{"formula": "Pt2B", "sg": "P63/mmc", "case": "biaxial ε∥ = +1.5%, (0001) plane", "xc": "r2SCAN meta-GGA", "density of electronic states g(E) within roughly 0.2 eV on either side of the Fermi level [states/eV per atom]": 0.527, "E(ε) − E(0) [meV per atom]": 5.588, "average in-plane normal stress (+ tensile, − compressive) [GPa]": 4.651}
{"formula": "Sc2IrCoGa4", "sg": "Amm2", "case": "biaxial ε∥ = +2%, (001) plane", "xc": "GGA-PBEsol", "remark": "doubtful: the average over energy may be far from the value at the Fermi level itself, and can even change the other way", "density of electronic states g(E) within roughly 0.2 eV on either side of the Fermi level [states/eV per atom]": 0.655}
{"formula": "TiMoReSe6", "sg": "Cm", "case": "-1.2% biaxial strain in the (010) plane", "xc": "optB88-vdW", "density of electronic states g(E) within roughly 0.2 eV on either side of the Fermi level [states/eV per atom]": 0.238}
{"formula": "Sr2SnPbSi", "sg": "Pm", "case": "-2.4% biaxial strain in the (010) plane", "xc": "WC", "density of electronic states g(E) within roughly 0.2 eV on either side of the Fermi level [states/eV per atom]": 0.359}
{"formula": "NiGe4", "sg": "P4/nbm", "case": "(001) surface, 10.4 Å film", "xc": "GGA-PBEsol", "density of electronic states g(E) within roughly 0.2 eV on either side of the Fermi level [states/eV per atom]": 0.357}
{"formula": "Zr2AgGa", "sg": "P4/mmm", "xc": "GGA-PBEsol", "density of electronic states g(E) within roughly 0.2 eV on either side of the Fermi level [states/eV per atom]": 0.848, "mean carrier speed at the Fermi energy [10⁵ m/s]": 3.902, "modulus of rigidity (Hill average) [GPa]": 45.04, "E_VRH [GPa]": 119.9, "elastic stiffness coefficient c11 [GPa]": 147.7, "elastic stiffness coefficient c12 [GPa]": 98.24}
{"formula": "TiVGe4", "sg": "F222", "xc": "r2SCAN+SOC", "density of electronic states g(E) within roughly 0.2 eV on either side of the Fermi level [states/eV per atom]": 0.424}
{"formula": "LaSi3", "sg": "Pmmn", "xc": "SOGGA", "density of electronic states g(E) within roughly 0.2 eV on either side of the Fermi level [states/eV per atom]": 0.468}
{"formula": "MgHfPd2", "sg": "Fm-3m", "xc": "r2SCAN+rVV10", "density of electronic states g(E) within roughly 0.2 eV on either side of the Fermi level [states/eV per atom]": 0.534, "mean carrier speed at the Fermi energy [10⁵ m/s]": 6.532}
{"formula": "Ti2Mo2N3", "sg": "C2/m", "xc": "HSE06 hybrid DFT", "density of electronic states g(E) within roughly 0.2 eV on either side of the Fermi level [states/eV per atom]": 0.346}
{"formula": "Cu2NiSn", "sg": "P4/mmm", "case": "-3% uniaxial deformation along [110]", "xc": "GGA-PBEsol", "density of electronic states g(E) within roughly 0.2 eV on either side of the Fermi level [states/eV per atom]": 0.420, "mean carrier speed at the Fermi energy [10⁵ m/s]": 7.300, "applied uniaxial stress (σ > 0 for tension) [GPa]": -6.517}
{"formula": "YCo3B2", "sg": "P6/mmm", "case": "at 5 GPa", "xc": "r2SCAN meta-GGA", "density of electronic states g(E) within roughly 0.2 eV on either side of the Fermi level [states/eV per atom]": 0.504}
{"formula": "NbSn2S3Te2Se", "sg": "Cm", "xc": "OFR2", "density of electronic states g(E) within roughly 0.2 eV on either side of the Fermi level [states/eV per atom]": 0.354}
{"formula": "HfCoGe2", "sg": "P4/nmm", "case": "biaxial ε∥ = +1.5%, (110) plane", "xc": "GGA-PBEsol", "density of electronic states g(E) within roughly 0.2 eV on either side of the Fermi level [states/eV per atom]": 0.532, "E(ε) − E(0) [meV per atom]": 6.491, "average in-plane normal stress (+ tensile, − compressive) [GPa]": 4.364}
{"formula": "RuRh2Al3", "sg": "P4/mmm", "case": "in the RuRh2Ga3 lattice", "xc": "GGA-PBEsol", "density of electronic states g(E) within roughly 0.2 eV on either side of the Fermi level [states/eV per atom]": 0.300}
{"formula": "cubic Ni4N", "case": "biaxial ε∥ = -1.6%, (001) plane", "xc": "r2SCAN meta-GGA", "density of electronic states g(E) within roughly 0.2 eV on either side of the Fermi level [states/eV per atom]": 1.357, "spin polarization near the Fermi level [%]": -63.57, "largest atomic spin magnetic moment [Bohr magnetons]": 0.778, "E(ε) − E(0) [meV per atom]": 7.385, "average in-plane normal stress (+ tensile, − compressive) [GPa]": -7.640}